According to PBE+D3(BJ), a sheet of Hf2TiSnS8 [Pm, no. 6] (1L nanosheet) has an energy of cleavage of 0.4 J/m². According to rev-vdW-DF2, a sheet of α-GeSe (layer count 2) has an energy of cleavage of 0.5 J/m². According to DFT (LDA), a sheet of CuSnO2 [P4mm] (2 layers) has an energy of cleavage of 0.5 J/m². At the MACE-MPA-0+D3(BJ) (machine-learned potential) level, a sheet of BiSbSTe2 [R3m, no. 160] (1L nanosheet) shows an energy of cleavage of 0.5 J/m². At the PBE+D3(BJ) level, a sheet of HfSSe [R3m, no. 160] (1L nanosheet) shows an energy of cleavage of 0.4 J/m². According to PBE+D3(BJ), a sheet of NbWS4 [Cm, no. 8] (layer count 2) has an energy of cleavage of 0.6 J/m². According to PBE+D3(BJ), a sheet of 6H-CdI2 [P-3m1, no. 164] (layer count 4) has an energy of cleavage of 0.2 J/m². At the r²SCAN+D3(BJ)-ATM level, a sheet of Li3AlGa2S6 [C2] (1 layer) shows an energy of cleavage of 0.2 J/m². According to PBE+D3(BJ), a sheet of Sb2S3 [P-3m1, no. 164] (1L nanosheet) has an energy of cleavage of 0.3 J/m². According to DFT (LDA), a sheet of WSSe [R3m, no. 160] (layer count 2) has an energy of cleavage of 0.2 J/m². According to rev-vdW-DF2, a sheet of SnO2 [P63mc] (5 layers) has an energy of cleavage of 0.3 J/m². According to r²SCAN+D3(BJ)-ATM, a sheet of CaCdBr4 [P2/m, no. 10] (layer count 2) has an energy of cleavage of 0.2 J/m². According to PBE+D3(BJ), a sheet of HfZrSe4 [C2/m, no. 12] (layer count 2) has an energy of cleavage of 0.5 J/m². At the PBE+D3(BJ) level, a sheet of 3R-MoSe2 (layer count 4) shows an energy of cleavage of 0.6 J/m². At the r²SCAN+D3(BJ) level, a sheet of Bi2OS2 [P4/nmm] (2 layers) shows an energy of cleavage of 0.6 J/m². At the r²SCAN+D3(BJ) level, a sheet of PbCdTe2 [R3m, no. 160] (1L nanosheet) shows an energy of cleavage of 0.3 J/m².